Computed values

r2SCAN run on SnV4O12 [C2] finished: powder d = 4.08 pm/V, largest d with pump and harmonic polarised alike = 5.90 pm/V, Miller ratio = 0.189 pm/V
HSE12s run on Nb₂CuS₅O [#1], under uniaxial strain of +3% in the [010] direction finished: calculated band gap = 0.0 eV
rMS-RPBEl run on Y4Sb3Bi [P2/c] (remark: doubtful: it includes the strain energy of another functional's geometry) finished: energy relative to the I4/mmm order = -1.080 meV/atom
r2SCAN+rVV10 run on K (110) deposited on HfO₂ (1̄11) (baddeleyite structure) (remark: this method failed a lab check: a work of adhesion's change between two substrates) finished: work of separation = 0.490 J/m², work of adhesion (at most twice the metal's surface energy) = 0.265 J/m², contact angle = 0 degrees
r2SCAN run on NiPdGe [P4/nmm] finished: vibrational free energy (50 K) = 32 meV/atom, vibrational free energy (100 K) = 28 meV/atom, vibrational free energy (200 K) = 10 meV/atom, vibrational free energy (298 K) = -19 meV/atom, vibrational free energy (600 K) = -150 meV/atom, vibrational free energy (1000 K) = -384 meV/atom
r2SCAN+rVV10 run on a-HfO₂-ZrO₂ (molar ratio 82:18) (remark: a learned potential made the glass) finished: Cahill-Pohl minimum thermal conductivity at 300 K = 0.95 W/(m K), Cahill-Pohl minimum thermal conductivity at high temperature = 1.1 W/(m K), longitudinal speed of sound = 4.99 km/s, transverse speed of sound = 2.56 km/s
HSE06+SOC run on CaBaSi [#129], p-type conduction finished: highest power factor over relaxation time (300 K) = 10 ×10¹⁰ W/(m K² s), highest power factor over relaxation time (600 K) = 26 ×10¹⁰ W/(m K² s), highest power factor over relaxation time (900 K) = 48 ×10¹⁰ W/(m K² s)
r2SCAN+rVV10 shifted to the HSE06 gap run on C14H12AgN3O5 [P-1] finished: refractive index at 589 nm (nearly perpendicular to the bc plane) = 1.60, refractive index at 589 nm (at 27° from b) = 2.03, refractive index at 589 nm (at 41° from c) = 2.14